Computed values

| Crystal | Space group | Method | Remark | Result |
|---|---|---|---|---|
| Ag2In2Te3Se | C2 | HSE06 + spin-orbit coupling | - | σ/τ (undoped, best-conducting axis, 600 K) 0.0014 ×10¹⁸ per Ω m s; σ/τ (undoped, best-conducting axis, 900 K) 0.033 ×10¹⁸ per Ω m s; undoped σ/τ along the second-best conducting axis at 600 K 0.0012 ×10¹⁸ per Ω m s; undoped σ/τ along the second-best conducting axis at 900 K 0.029 ×10¹⁸ per Ω m s; undoped electrical conductivity over relaxation time along the third principal axis at 600 K 0.0012 ×10¹⁸ per Ω m s; undoped electrical conductivity over relaxation time along the third principal axis at 900 K 0.029 ×10¹⁸ per Ω m s |
| AuNdGe | P6₃mc, #186 | r2SCAN + spin-orbit coupling | The undoped crystal's own electrons and holes change the coefficient by 10 μV/K or more up to 10²⁰ per cm³ at 300 K, up to 10²¹ at 600 K and up to 10²¹ at 900 K, and the second set's often at heavier doping and lower temperature too. Those values, of which some even have their sign reversed, hang on the overlap, and on giving electrons and holes the same relaxation time. r2SCAN can close a real gap | intrinsic σ/τ at 300 K 83 ×10¹⁸ per Ω m s; intrinsic σ/τ at 600 K 85 ×10¹⁸ per Ω m s; intrinsic σ/τ at 900 K 88 ×10¹⁸ per Ω m s |
| Cs2SnI6 | Fm-3m | HSE06 + spin-orbit coupling | - | intrinsic σ/τ at 600 K 0.0090 ×10¹⁸ per Ω m s; intrinsic σ/τ at 900 K 0.13 ×10¹⁸ per Ω m s |
| AgCuIn2Sn2S8 | Imm2 | r2SCAN + spin-orbit coupling | The undoped crystal's own electrons and holes change the coefficient by 10 μV/K or more up to 10¹⁸ per cm³ at 600 K and up to 10¹⁹ at 900 K, and the second set's often at heavier doping and lower temperature too. Those values, of which some even have their sign reversed, hang on the gap, and on giving electrons and holes the same relaxation time. r2SCAN usually makes a gap too narrow. HSE06 gives these bands a gap of 1.38 eV | intrinsic σ/τ at 600 K 0.0082 ×10¹⁸ per Ω m s; intrinsic σ/τ at 900 K 0.15 ×10¹⁸ per Ω m s |
| InYS₂ | R3m, #160 | r2SCAN + spin-orbit coupling | - | relaxation-time-normalized electrical conductivity of the undoped crystal parallel to the a axis at 600 K 0.00010 ×10¹⁸ per Ω m s; relaxation-time-normalized electrical conductivity of the undoped crystal parallel to the a axis at 900 K 0.0074 ×10¹⁸ per Ω m s; intrinsic c-axis conductivity normalised by the relaxation time τ at 600 K 0.00019 ×10¹⁸ per Ω m s; intrinsic c-axis conductivity normalised by the relaxation time τ at 900 K 0.013 ×10¹⁸ per Ω m s |
| ZnCaSrSb₂ | Cmc2₁, #36 | HSE06 + spin-orbit coupling | - | intrinsic c-axis conductivity normalised by the relaxation time τ at 300 K 0.00041 ×10¹⁸ per Ω m s; intrinsic c-axis conductivity normalised by the relaxation time τ at 600 K 0.054 ×10¹⁸ per Ω m s; intrinsic c-axis conductivity normalised by the relaxation time τ at 900 K 0.34 ×10¹⁸ per Ω m s |
| GeAsTe3 | P-31m | r2SCAN + spin-orbit coupling | The undoped crystal's own electrons and holes change the coefficient by 10 μV/K or more up to 10¹⁹ per cm³ at 600 K and up to 10²⁰ at 900 K, and the second set's often at heavier doping and lower temperature too. Those values, of which some even have their sign reversed, hang on the gap, and on giving electrons and holes the same relaxation time. r2SCAN usually makes a gap too narrow. HSE06 gives these bands a gap of 0.53 eV | relaxation-time-normalized electrical conductivity of the undoped crystal parallel to the a axis at 300 K 0.0041 ×10¹⁸ per Ω m s; relaxation-time-normalized electrical conductivity of the undoped crystal parallel to the a axis at 600 K 0.27 ×10¹⁸ per Ω m s; relaxation-time-normalized electrical conductivity of the undoped crystal parallel to the a axis at 900 K 1.4 ×10¹⁸ per Ω m s; intrinsic c-axis conductivity normalised by the relaxation time τ at 300 K 0.0016 ×10¹⁸ per Ω m s; intrinsic c-axis conductivity normalised by the relaxation time τ at 600 K 0.15 ×10¹⁸ per Ω m s; intrinsic c-axis conductivity normalised by the relaxation time τ at 900 K 0.91 ×10¹⁸ per Ω m s |
| Hg2CdTeSe2 | Cmc21 | HSE06 + spin-orbit coupling | - | intrinsic σ/τ at 300 K 0.0040 ×10¹⁸ per Ω m s; intrinsic σ/τ at 600 K 0.17 ×10¹⁸ per Ω m s; intrinsic σ/τ at 900 K 0.70 ×10¹⁸ per Ω m s |
| FeNbP | Pnma, #62 | r2SCAN + spin-orbit coupling | The undoped crystal's own electrons and holes change the coefficient by 10 μV/K or more up to 10²¹ per cm³ at 300 K, up to 10²¹ at 600 K and up to 10²¹ at 900 K, and the second set's often at heavier doping and lower temperature too. Those values, of which some even have their sign reversed, hang on the overlap, and on giving electrons and holes the same relaxation time. r2SCAN can close a real gap | relaxation-time-normalized electrical conductivity of the undoped crystal parallel to the a axis at 300 K 49 ×10¹⁸ per Ω m s; relaxation-time-normalized electrical conductivity of the undoped crystal parallel to the a axis at 600 K 48 ×10¹⁸ per Ω m s; relaxation-time-normalized electrical conductivity of the undoped crystal parallel to the a axis at 900 K 47 ×10¹⁸ per Ω m s; undoped electrical conductivity over relaxation time along the b axis at 300 K 83 ×10¹⁸ per Ω m s; undoped electrical conductivity over relaxation time along the b axis at 600 K 84 ×10¹⁸ per Ω m s; undoped electrical conductivity over relaxation time along the b axis at 900 K 88 ×10¹⁸ per Ω m s |
| SnTl₂O₃ | Pnma, #62 | HSE06 + spin-orbit coupling | - | relaxation-time-normalized electrical conductivity of the undoped crystal parallel to the a axis at 900 K 0.00016 ×10¹⁸ per Ω m s; undoped electrical conductivity over relaxation time along the b axis at 900 K 0.00069 ×10¹⁸ per Ω m s; intrinsic c-axis conductivity normalised by the relaxation time τ at 900 K 0.00016 ×10¹⁸ per Ω m s |
| Mg2HfTiN4 | P2/m | r2SCAN + spin-orbit coupling | The undoped crystal's own electrons and holes change the coefficient by 10 μV/K or more up to 10¹⁸ per cm³ at 900 K, and the second set's often at heavier doping and lower temperature too. Those values hang on the gap, and on giving electrons and holes the same relaxation time. r2SCAN usually makes a gap too narrow. HSE06 gives these bands a gap of 1.54 eV | intrinsic σ/τ at 600 K 0.0011 ×10¹⁸ per Ω m s; intrinsic σ/τ at 900 K 0.043 ×10¹⁸ per Ω m s |
| Zr2Ni2InBi | I-42d | r2SCAN + spin-orbit coupling | The undoped crystal's own electrons and holes change the coefficient by 10 μV/K or more up to 10¹⁹ per cm³ at 600 K and up to 10²⁰ at 900 K, and the second set's often at heavier doping and lower temperature too. Those values, of which some even have their sign reversed, hang on the gap, and on giving electrons and holes the same relaxation time. HSE06 gives these bands a gap of 0.50 eV | relaxation-time-normalized electrical conductivity of the undoped crystal parallel to the a axis at 300 K 0.00019 ×10¹⁸ per Ω m s; relaxation-time-normalized electrical conductivity of the undoped crystal parallel to the a axis at 600 K 0.093 ×10¹⁸ per Ω m s; relaxation-time-normalized electrical conductivity of the undoped crystal parallel to the a axis at 900 K 0.94 ×10¹⁸ per Ω m s; intrinsic c-axis conductivity normalised by the relaxation time τ at 300 K 0.00019 ×10¹⁸ per Ω m s; intrinsic c-axis conductivity normalised by the relaxation time τ at 600 K 0.090 ×10¹⁸ per Ω m s; intrinsic c-axis conductivity normalised by the relaxation time τ at 900 K 0.85 ×10¹⁸ per Ω m s |
| half-Heusler IrTiSb | - | r2SCAN + spin-orbit coupling | The undoped crystal's own electrons and holes change the coefficient by 10 μV/K or more up to 10¹⁹ per cm³ at 900 K, and the second set's often at heavier doping and lower temperature too. Those values hang on the gap, and on giving electrons and holes the same relaxation time. HSE06 gives these bands a gap of 1.59 eV | intrinsic σ/τ at 600 K 0.0011 ×10¹⁸ per Ω m s; intrinsic σ/τ at 900 K 0.044 ×10¹⁸ per Ω m s |
| γ′-GaSe | R-3m | HSE06 + spin-orbit coupling | - | relaxation-time-normalized electrical conductivity of the undoped crystal parallel to the a axis at 900 K 0.00011 ×10¹⁸ per Ω m s; intrinsic c-axis conductivity normalised by the relaxation time τ at 900 K 0.00018 ×10¹⁸ per Ω m s |
| Ga₅AgSe₄S₄ | P4̄2m, #111 | r2SCAN + spin-orbit coupling | The undoped crystal's own electrons and holes change the coefficient by 10 μV/K or more up to 10¹⁸ per cm³ at 900 K, and the second set's often at heavier doping and lower temperature too. Those values hang on the gap, and on giving electrons and holes the same relaxation time. r2SCAN usually makes a gap too narrow. HSE06 gives these bands a gap of 1.49 eV | relaxation-time-normalized electrical conductivity of the undoped crystal parallel to the a axis at 600 K 0.00095 ×10¹⁸ per Ω m s; relaxation-time-normalized electrical conductivity of the undoped crystal parallel to the a axis at 900 K 0.033 ×10¹⁸ per Ω m s; intrinsic c-axis conductivity normalised by the relaxation time τ at 600 K 0.00062 ×10¹⁸ per Ω m s; intrinsic c-axis conductivity normalised by the relaxation time τ at 900 K 0.021 ×10¹⁸ per Ω m s |
| CuTaO3 | R-3 | r2SCAN + spin-orbit coupling | The undoped crystal's own electrons and holes change the coefficient by 10 μV/K or more up to 10¹⁸ per cm³ at 900 K, and the second set's often at heavier doping and lower temperature too. Those values hang on the gap, and on giving electrons and holes the same relaxation time. r2SCAN usually makes a gap too narrow. HSE06 gives these bands a gap of 2.93 eV; The holes are so heavy that they may hop rather than move in bands, which the calculation assumes | relaxation-time-normalized electrical conductivity of the undoped crystal parallel to the a axis at 900 K 0.0018 ×10¹⁸ per Ω m s; intrinsic c-axis conductivity normalised by the relaxation time τ at 900 K 0.00074 ×10¹⁸ per Ω m s |